First-principles data

1. CsPbMoF6 in No. 74: r2SCAN+U mean Bader charge (Cs) 0.94 e, mean Bader charge (Pb) 1.62 e, mean Bader charge (Mo) 2.16 e, mean Bader charge (F) -0.79 e
2. Ba2LaSbO6 in No. 148: GW (G₀W₀@r2SCAN) theoretical band gap 6.4 eV
3. La4CSe3 in P2/c: r2SCAN+rVV10 formation energy -1.8 eV/atom
4. SrPbS2 in P4/mmm: r2SCAN+rVV10 volume 27 Å³/atom
5. LiCdTeI in No. 160: r2SCAN+rVV10 electrons per atom (filled shells, Cd 4d) 10, band centre from the valence band top (filled shells, Cd 4d) -8.13 eV, electrons per atom (filled shells, Te 5s) 1.9, band centre from the valence band top (filled shells, Te 5s) -10.37 eV, electrons per atom (filled shells, Te 5p) 5.1, band centre from the valence band top (filled shells, Te 5p) -1.54 eV
6. CePaTe4 in No. 44: r2SCAN+rVV10 sizes of spin moments (with spin-orbit coupling, Ce) 1.03 μB, sizes of spin moments (with spin-orbit coupling, Pa) 0.78 μB, net spin moment (with spin-orbit coupling) 1.99 μB per formula unit
7. o-hafnium dioxide in No. 29, yttrium atom occupying a hafnium lattice site paired with an oxygen-site vacancy: hybrid DFT (HSE06) transition level above valence band (+2/+1) 0.35 eV, transition level below conduction band (+2/+1) 5.73 eV, transition level above valence band (+1/0) 3.88 eV, transition level below conduction band (+1/0) 2.20 eV, transition level above valence band (0/-1) 4.43 eV, transition level below conduction band (0/-1) 1.66 eV
8. iridium trifluoride (IrF3) in No. 167, sulfur atom occupying a fluorine lattice site: r2SCAN with HSE06 band edges transition level above valence band (+1/0) 0.74 eV, transition level below conduction band (+1/0) 2.49 eV, transition level above valence band (0/-1) 2.53 eV, transition level below conduction band (0/-1) 0.70 eV
9. ThZr2N4 in No. 63: hybrid DFT (HSE06) volume 13 Å³/atom
10. SrScP in No. 129: r2SCAN+rVV10 resistivity times mean free path along worst axis 226 ×10⁻¹⁶ Ω m²
11. Cu2GeTeS2 in No. 9: DFT (r2SCAN) shear modulus 33 GPa, Young's modulus 85 GPa
12. ordered Cs0.8K0.2H in No. 166: DFT (PBEsol) hole mass (harmonic mean over directions) 0.654 m_e, shear modulus (Hill average) 7.69 GPa, Young's modulus (Hill average) 18.60 GPa, elastic constant C11 19.52 GPa, elastic constant C12 5.49 GPa
13. C4H7NO2S in P212121: r2SCAN+rVV10 shear modulus 9.5 GPa, Young's modulus 24.6 GPa, Poisson ratio 0.29, density 1.67 g/cm³, hydrostatic bulk modulus 19.2 GPa, universal anisotropy index 0.39
14. YRuB4 in No. 55: DFT (r2SCAN) electrons per atom (filled shells, Y 4d) 2.0, band centre from the Fermi level (filled shells, Y 4d) -4.24 eV, electrons per atom (filled shells, Ru 4d) 7.0, band centre from the Fermi level (filled shells, Ru 4d) -3.33 eV, electrons per atom (filled shells, B 2p) 2.5, band centre from the Fermi level (filled shells, B 2p) -4.75 eV
15. Sc2Se2S in No. 12, hydrogen interstitial defect, under the most favorable growth conditions for the defect: r2SCAN with HSE06 band edges formation energy with Fermi level at valence band top (charge +1) 0.42 eV, formation energy with Fermi level at valence band top (charge -1) 3.12 eV
16. La3Pd2Pt7 in No. 166: DFT (r2SCAN) plasma frequency 2.93 eV, rms Fermi velocity 3.06 ×10⁵ m/s, resistivity times mean free path 19.3 ×10⁻¹⁶ Ω m², lowest plasma frequency 2.17 eV, highest plasma frequency 3.24 eV, resistivity times mean free path along best axis 16.5 ×10⁻¹⁶ Ω m²